LaPb₂TaO₆ (C2/m) by DFT (r2SCAN) -> unit cell volume 311.2 Å³, number of atoms in the cell 20, volume per atom 15.56 Å³
TiAgAl₃ (P3m1) by PET-MAD-S 1.6 (machine-learned potential) -> cell volume V 89.23 Å³, number of formula units Z 1
Ta₄WMo (P4/mmm) by PET-OMat-S (machine-learned potential) -> volume of the conventional unit cell 104.4 Å³, number of atoms in the cell 6, volume per atom 17.40 Å³
thorium oxide selenide (ThOSe) (P4/nmm) by DFT-PBEsol -> unit cell volume (Z = 2) 111.6 Å³, volume per atom 18.60 Å³
CuSrLaTeO6 (F-43m) by DFT (r2SCAN) -> unit-cell volume (40 atoms) 515.6 Å³
Ti₁₅SiN₁₆ (Im3̄m) by DFT (r2SCAN) -> unit cell volume 599.7 Å³, number of formula units Z 2
Cs₂AsPS₆ (Imm2) by hybrid DFT (HSE06) -> volume of the conventional unit cell (Z = 2) 674.1 Å³
RbNa₂Au₃BiP (R3m) by DFT-PBEsol -> unit cell volume (hexagonal axes, 24 atoms) 611.6 Å³
HgPb₃S₃Se (R3m) by DFT (r2SCAN) -> unit cell volume (hexagonal axes) 618.2 Å³, number of formula units Z 3
EuAlGe (P6̄m2) by MACE-MPA-0 (machine-learned potential) -> cell volume 70.71 Å³, number of formula units Z 1
Ti₃Mo₂Ga (P4/mmm) by DFT (r2SCAN) -> volume of the unit cell 94.80 Å³, number of atoms in the cell 6
HfNb₃Ta₄Ge₄ (Amm2) by MACE-MPA-0 (machine-learned potential) -> conventional cell volume (24 atoms) 424.2 Å³
KPrS2 (R-3m) by MS0 -> unit cell volume (hexagonal axes, 12 atoms) 336.4 Å³
TaRh₂ (P2₁/m) by PET-OMat-S (machine-learned potential) -> cell volume 91.74 Å³, number of formula units Z 2, volume per atom 15.29 Å³
C₆H₁₂O₂ (P1̄) by rVV10 -> unit cell volume (40 atoms) 326.5 Å³, volume per atom 8.161 Å³
TlCrCl₃ (C2/c) by r²SCAN+U -> unit cell volume 525.8 Å³, number of atoms in the cell 20